Simulation summary

[HSE06] LaZnSbO (space group P4/nmm), substitutional N on the O site: (0/−) level relative to the valence band maximum = 0.01 eV, (0/−) level's depth below the conduction band minimum = 0.57 eV
[HSE06] Sc2GeTe4 (space group C2/m), Te on the Ge site (remark: further charges may be stable): (2+/0) level relative to the valence band maximum = 0.40 eV, (2+/0) level's depth below the conduction band minimum = 0.40 eV, (0/2−) level relative to the valence band maximum = 0.55 eV, (0/2−) level's depth below the conduction band minimum = 0.25 eV
[HSE06] YBS3O12 (space group C2/c), H at an interstitial site: (+/−) level relative to the valence band maximum = 4.38 eV, (+/−) level's depth below the conduction band minimum = 3.18 eV
[HSE06] amorphous Nb2O5, interstitial Cu, mean over sites (remark: this method failed its lab check; a learned potential made the glass): (3+/2+) level relative to the valence band maximum = 0.92 eV, (3+/2+) level's depth below the conduction band minimum = 3.39 eV, (2+/+) level relative to the valence band maximum = 2.61 eV, (2+/+) level's depth below the conduction band minimum = 1.70 eV
[r2SCAN+rVV10 with HSE06 band edges] Cd2Ge2As3P (space group C2), substitutional In on the Cd site: (+/0) level relative to the valence band maximum = 0.81 eV, (+/0) level's depth below the conduction band minimum = 0.00 eV
[r2SCAN+rVV10 with HSE06 band edges] Cd4TeSeS2 (space group I-42m), vacancy on the Te sublattice (remark: further charges may be stable): (2+/0) level relative to the valence band maximum = 0.89 eV, (2+/0) level's depth below the conduction band minimum = 0.70 eV
[HSE06] CaCdSn2Se4 (space group P2/m), Dy on Ca's site (remark: 4f levels left out): (+/0) level relative to the valence band maximum = 0.27 eV, (+/0) level's depth below the conduction band minimum = 0.00 eV
[HSE06] tantalum-oxygen glass (28.6 at.% Ta and 71.4 at.% O), C at an interstitial site, ⟨…⟩ over sites (remark: this method failed its lab check; a learned potential made the glass; often metastable): (+/0) level relative to the valence band maximum = 3.69 eV, (+/0) level's depth below the conduction band minimum = 1.20 eV, (0/−) level relative to the valence band maximum = 3.87 eV, (0/−) level's depth below the conduction band minimum = 1.01 eV, (+/−) level relative to the valence band maximum = 3.78 eV, (+/−) level's depth below the conduction band minimum = 1.11 eV
[DD-RSH-CAM] YCuS2 (space group Pnma), S vacancy, site 4c at 0.3 0.25 0.26 (remark: further charges may be stable): (2+/+) level relative to the valence band maximum = 1.64 eV, (2+/+) level's depth below the conduction band minimum = 1.46 eV, (+/0) level relative to the valence band maximum = 1.65 eV, (+/0) level's depth below the conduction band minimum = 1.45 eV
[r2SCAN with HSE06 band edges] cubic diamond (C), Pd on a lattice site: (−/2−) level relative to the valence band maximum = 4.97 eV, (−/2−) level's depth below the conduction band minimum = 0.34 eV
[r2SCAN with HSE06 band edges] lanthanum zirconium oxide La4Zr3O12 (space group P1), vacancy on the Zr sublattice, site 1a: 0.84 0.7 0.46: (+/0) level relative to the valence band maximum = 1.48 eV, (+/0) level's depth below the conduction band minimum = 4.00 eV, (0/−) level relative to the valence band maximum = 1.51 eV, (0/−) level's depth below the conduction band minimum = 3.96 eV
[DD-RSH-CAM] AgAsTeO6 (space group P-31c), substitutional Si on the As site (remark: further charges may be stable): (0/−) level relative to the valence band maximum = 0.91 eV, (0/−) level's depth below the conduction band minimum = 2.91 eV
[r2SCAN] wurtzite AlN, pair made of substitutional C on the N site and a vacancy on the N sublattice (remark: at or just beyond a band edge in HSE06): (2−/3−) level relative to the valence band maximum = 5.19 eV
[DD-RSH-CAM] Zn2OS (space group I-42d), vacancy on the O sublattice (remark: further charges may be stable): (2+/0) level relative to the valence band maximum = 1.87 eV, (2+/0) level's depth below the conduction band minimum = 1.47 eV
[DD-RSH-CAM] barium titanium sulfide Ba2TiS4 (space group P2_1/m), vacancy on the S sublattice, Wyckoff position 4f (-0.01, 0.01, 0.72) (remark: further charges may be stable): (2+/+) level relative to the valence band maximum = 1.71 eV, (2+/+) level's depth below the conduction band minimum = 2.29 eV, (+/0) level relative to the valence band maximum = 3.14 eV, (+/0) level's depth below the conduction band minimum = 0.87 eV
[r2SCAN with HSE06 band edges] zircon-type HfSiO4, substitutional N on the O site: (0/−) level relative to the valence band maximum = 2.61 eV, (0/−) level's depth below the conduction band minimum = 4.64 eV